According to r²SCAN+rVV10, BaPtH4 (P4/m) has a theoretical density of 6.76 g/cm^3, an energy relative to competing phases of 148 meV atom⁻¹ and an E_coh of 3.45 eV/atom.
At the DFT-r2SCAN level, MgPd (P4/mmm) shows a r2SCAN resistivity of a square wire of width 8 nm at 300 K of 12.2 μΩ-cm.
At the DFT-PBEsol level, Li6HgBi (R-3m) shows an atomic volume of 17.6 Å3/atom.
At the DFT-PBEsol level, Zn2SSe (P3m1) shows a VRH shear modulus G of 30.67 GPa, a modulus of elasticity (Hill average) of 80.42 GPa, an elastic modulus C11 of 114.1 GPa, an elastic modulus C12 of 53.49 GPa and an elastic modulus C13 of 41.79 GPa.